Computed values

CuZn$_{2}$MnSe$_{4}$ (I$\bar{4}$2m) by r2SCAN+SOC => magnetocrystalline anisotropy energy -0.19 meV per magnetic atom, spin-only saturation magnetization μ₀M_s 0.26 T